First-principles data

Formula	Space group	Method	Result
NaCl-type lutetium nitride	-	PET-MAD-S 1.6 (machine-learned potential)	unit-cell volume (Z = 4) 104.7 Å³; volume per atom 13.09 Å³
trigonal CdZnO2 (cadmium zinc oxide)	P3m1, trigonal	PBEsol	cell volume 55.76 Å³; number of atoms in the cell 4
Na2GeSe2	P21/m	r²SCAN	volume of the conventional unit cell 274.4 Å³; number of formula units Z 2; volume per atom 27.44 Å³
hexagonal Mg3 S2 Se1	P-6m2, hexagonal	PET-MAD-S 1.6 (machine-learned potential)	unit-cell volume (Z = 1) 113.2 Å³